DFT results

1. hexagonal In1 Mg3 [P6_3/mmc]: DFT (PBEsol) cell volume V (8 atoms) 176.5 Å³
2. tetragonal Ba2 La1 O12 Ru2 Sr1 Ta2 [P4_2/nnm]: r2SCAN meta-GGA cell volume V (40 atoms) 522.4 Å³, volume per atom 13.06 Å³
3. hexagonal Al1 Ga1 Lu1 [P-6m2]: r2SCAN meta-GGA cell volume V (Z = 1) 57.12 Å³
4. CsH2PO4 [P21/m]: revPBE cell volume V 265.8 Å³, number of atoms in the cell 16
5. tetragonal Co2 Fe1 Ni1 Se4 [I-42m]: r2SCAN meta-GGA cell volume V (Z = 2) 328.6 Å³
6. orthorhombic Fe1 Mn5 [Cmmm]: DFT (PBEsol) (remark: doubtful) cell volume V 126.9 Å³, number of atoms in the cell 12, volume per atom 10.57 Å³
7. Ga4AlP2BiSb2 [Cm]: r2SCAN meta-GGA cell volume V (20 atoms) 512.5 Å³
8. cubic Ca2 Ni1 Pd1 [Fm-3m]: HSE06 hybrid DFT cell volume V 339.3 Å³, number of atoms in the cell 16
9. rhombohedral Cd1 Hg4 Te5 [R3m]: PET-MAD-S 1.6 (machine-learned potential) cell volume V (hexagonal axes) 1064 Å³, number of formula units Z 3
10. tetragonal Cr1 Mn1 V4 [P4/mmm]: DFT (PBEsol) cell volume V (Z = 1) 72.37 Å³, volume per atom 12.06 Å³
11. trigonal Au2 Br2 Cl1 Na1 [P3m1]: DFT (PBE) cell volume V (Z = 1) 147.2 Å³
12. AlBN2 [Cmc21]: r2SCAN meta-GGA cell volume V (16 atoms) 153.8 Å³
13. tetragonal Br1 Cl4 I1 K2 S1 [I4]: r2SCAN meta-GGA cell volume V (18 atoms) 530.3 Å³, volume per atom 29.46 Å³
14. orthorhombic Co1 Nb1 Ta1 [Fmmm]: r2SCAN meta-GGA cell volume V (24 atoms) 368.4 Å³, volume per atom 15.35 Å³
15. monoclinic Li2 Se2 Sn1 Te2 Zn1 [C2]: DFT (PBEsol) cell volume V 430.7 Å³, number of formula units Z 2
16. trigonal Br1 Sb1 Sn1 [P3m1]: PBE+D3(BJ) cell volume V (Z = 1) 93.60 Å³, volume per atom 31.20 Å³
17. orthorhombic Ca1 Cd1 O4 Zn2 [Amm2]: MACE-MPA-0 (machine-learned potential) cell volume V (Z = 2) 247.0 Å³
18. rhombohedral ordered Cd0.5Zn0.5O [R3m]: PBE+D4 cell volume V (hexagonal axes) 171.7 Å³, number of atoms in the cell 12
19. tetragonal In1 Ni1 Pd1 Sb1 [P4mm]: r2SCAN meta-GGA cell volume V (Z = 1) 72.32 Å³
20. MoNiP [Pnma]: r2SCAN meta-GGA cell volume V (Z = 4) 145.8 Å³
21. monoclinic Bi1 Hf2 Ir2 Pt1 Sc1 Sn1 Te1 [Cm]: r2SCAN meta-GGA cell volume V (18 atoms) 387.2 Å³, volume per atom 21.51 Å³
22. cubic C1 Si7 [P-43m]: GFN1-xTB (tight binding) cell volume V 151.1 Å³, number of atoms in the cell 8
23. tetragonal Cd1 O2 Sn1 [P4/nmm]: PBE+D3(BJ) cell volume V (Z = 2) 129.9 Å³
24. CrPd5Te [P4/mmm]: DFT (PBEsol) cell volume V 114.5 Å³, number of formula units Z 1, volume per atom 16.35 Å³
25. rhombohedral In7 Te10 [R32]: r2SCAN meta-GGA cell volume V (hexagonal axes, Z = 6) 3878 Å³
26. tetragonal Ba1 Ga3 Pt1 [I4mm]: r2SCAN+rVV10 cell volume V (Z = 2) 215.0 Å³
27. MgAuPdZn [F-43m]: rSCAN cell volume V 249.7 Å³, number of formula units Z 4
28. orthorhombic Au1 O4 S1 [Pbca]: HSE06+D3 cell volume V 701.3 Å³, number of formula units Z 8
29. NbMoN2 [P-6m2]: DFT (PBEsol) cell volume V (Z = 2) 81.45 Å³
30. monoclinic Cl1 F1 K2 O4 S2 [Pm]: DFT-LDA (remark: doubtful: it relaxed to a cell whose proportions differ from the given one's by over 8%) cell volume V 167.4 Å³, number of formula units Z 1, volume per atom 16.74 Å³
31. Zn4Hg2Se2TeS3 [C2]: SevenNet-0 (machine-learned potential) cell volume V (24 atoms) 601.4 Å³
32. trigonal Mo1 Pt3 Se2 Te6 [P3m1]: r2SCAN+rVV10 cell volume V (Z = 1) 296.5 Å³